First-principles data

Within r2SCAN+U, KCoSbF6 in P3 is found to have a size of the spin moment per cobalt atom with spin-orbit interaction included of 2.61 Bohr magnetons and a total spin magnetic moment with spin-orbit coupling of 3.00 μB per formula unit.

IrSb in F-43m was studied in hybrid DFT (HSE06), where its calculated energy gap equals 0.00 eV.

Within r2SCAN+rVV10, Na3Ce2VSe6 in C2/m is found to have a calculated band gap E<sub>g</sub> of the nonmetallic spin channel of 2.17 eV.

Cs<sub>3</sub>PO<sub>3</sub>S in P2<sub>1</sub>/m was studied in DFT (r2SCAN), where its modulus of elasticity in shear equals 13.1 GPa, its Young's modulus E equals 33.8 GPa, its Poisson's ratio equals 0.29, its density equals 4.26 g/cm^3, its B equals 25.4 GPa and its elastic anisotropy index Aᵁ equals 0.22.

Mg<sub>2</sub>RuH<sub>4</sub> in Cmcm was studied in DFT (r2SCAN), where its magnesium phonon band centre equals 245 cm⁻¹, its ruthenium phonon band centre equals 194 cm⁻¹ and its hydrogen phonon band centre equals 1063 cm⁻¹.

Sr2Au3Si in R-3m was studied in DFT (r2SCAN), where its lowest zone-center optical phonon frequency (negative if imaginary) equals 27.97 cm⁻¹.

Within r2SCAN with HSE06 band edges, an Al vacancy defect in CuAlTeS in Cc (defect formation energy minimized over growth conditions) is found to have a formation energy E<sub>f</sub> of the defect with charge -3 for a Fermi level at the top of the valence band of 5.33 eV.

F substituting for O neighboring Si substituting for Hf in HfZrO<sub>4</sub> in Pc (ordered alloy structure) was studied in DFT (r2SCAN), where its (+/-) defect level above the top of the valence band equals 4.21 eV.

Within r2SCAN+rVV10, Mn2VSe6 in C2/m (at 600 K) (remark: metallic, and in good metals electrons carry most of the heat; the lattice part leaves out scattering by electrons, so may be too high) is found to have an a-axis lattice thermal conductivity of 1.6 W m-1 K-1, a phonon thermal conductivity along b of 3.8 W m-1 K-1 and a κ<sub>lat</sub> (c axis) of 1.4 W m-1 K-1.

Within r2SCAN+SOC, MgHg<sub>3</sub>Se<sub>4</sub> in P-43m (remark: The undoped crystal's own electrons and holes change the coefficient by 10 μV/K or more up to 10¹⁸ per cm³ at 300 K, up to 10¹⁹ at 600 K and up to 10²⁰ at 900 K, and the second set's often at heavier doping and lower temperature too. Those values, of which some even have their sign reversed, hang on the gap, and on giving electrons and holes the same relaxation time. r2SCAN usually makes a gap too narrow. HSE06 gives these bands a gap of 0.65 eV) is found to have a Seebeck coefficient S (undoped, DOS scattering, 300 K) of -307 μV/K, a Seebeck coefficient S (undoped, DOS scattering, 600 K) of -138 μV/K and a Seebeck coefficient S (undoped, DOS scattering, 900 K) of -93 μV/K.

Within DFT-PBEsol, Hg<sub>4</sub>Se<sub>3</sub>Te in R3m (under biaxial strain of -1.2% in the (11-20) plane) is found to have a lowest zone-center optical phonon frequency (negative if imaginary) of 15.99 cm⁻¹.

Within MACE-MPA-0 (machine-learned potential), Sc<sub>3</sub>CuAg<sub>2</sub>Se<sub>6</sub> in P-31m is found to have a mean atomic volume of 21.3 Å³ per atom.